When FrAgAt2 (space group I-4m2) is calculated with r2SCAN+rVV10, the cell volume (Z = 2) is 355.4 Å³ and the volume per atom is 44.43 Å³.

We ran EAM (force field) on W₃Mo₄ (space group No. 160) and found that its cell volume (hexagonal axes, 21 atoms) is 332.5 Å³ and its volume per atom is 15.83 Å³.

When TaRuNiPt (space group No. 47) is calculated with MACE-MPA-0 (machine-learned potential), the cell volume is 57.48 Å³ and the number of formula units Z is 1.

When NaLiZnO₂ (space group No. 156) is calculated with PBEsol, the cell volume (Z = 1) is 54.00 Å³ and the volume per atom is 10.80 Å³.

We ran r2SCANh on HgZn₃Si₄As₈ (space group No. 81) and found that its cell volume is 351.8 Å³ and its number of formula units Z is 1.

When HfPdNiAl (space group No. 164) is calculated with LDA, the cell volume (8 atoms) is 119.3 Å³.

We ran PBE on GeSi3C4 (space group P3m1) and found that its cell volume is 87.36 Å³ and its number of formula units Z is 1.

When TiWO₅ (space group No. 107) is calculated with PBEsol, the cell volume is 243.5 Å³ and the number of atoms in the cell is 14.

We ran r2SCAN on K₂Ca₂Si₂O₇ (space group No. 162) and found that its cell volume is 174.7 Å³ and its number of formula units Z is 1.

We ran PET-OMAD-S (machine-learned potential) on Cs2Zn2SbP (space group Pmmn) and found that its cell volume is 373.9 Å³ and its number of atoms in the cell is 12.

When ScNi₄Au (space group No. 216) is calculated with PBEsol, the cell volume (Z = 4) is 304.0 Å³.

When GdPt₂ (space group No. 227) is calculated with PBE, the cell volume is 461.8 Å³ and the number of formula units Z is 8.

We ran r2SCAN on CsCo₂As₂ (space group No. 139) and found that its cell volume (Z = 2) is 215.4 Å³ and its volume per atom is 21.54 Å³.

When Ni₂SiGe₂ (space group No. 194) is calculated with PBE, the cell volume is 144.3 Å³ and the number of formula units Z is 2.

We ran PBE on Ta₂OsIrSi₂ (space group No. 26) and found that its cell volume (12 atoms) is 179.8 Å³.

We ran PBEsol on TiSiC₂ (space group No. 115) and found that its cell volume (Z = 1) is 46.53 Å³.

We ran r2SCAN on Na₃CrS₄ (space group No. 217) and found that its cell volume is 339.2 Å³ and its number of atoms in the cell is 16.

We ran r2SCAN+rVV10 on Ag₂CdSiTe₂Se₂ (space group No. 5) and found that its cell volume (Z = 2) is 450.1 Å³ and its volume per atom is 28.13 Å³.

When Ti₂NbRu₃ (space group No. 38) is calculated with PBEsol, the cell volume is 177.3 Å³ and the number of formula units Z is 2.

When Dy5S7 (space group C2/m) is calculated with r2SCAN, the cell volume is 545.0 Å³, the number of formula units Z is 2 and the volume per atom is 22.71 Å³.

We ran r2SCAN+D4 on LiI·H₂O (space group No. 51) and found that its cell volume (10 atoms) is 153.0 Å³.

When LaRhPdIn (space group No. 164) is calculated with r2SCAN, the cell volume is 172.9 Å³, the number of atoms in the cell is 8 and the volume per atom is 21.61 Å³.

We ran r2SCAN on Ba2Au2Ga (space group C2/m) and found that its cell volume (Z = 4) is 619.6 Å³.

We ran PET-MAD-S 1.6 (machine-learned potential) on Cs4Mg2Pb2AsP3 (space group Fmm2) and found that its cell volume is 1585 Å³ and its number of formula units Z is 4.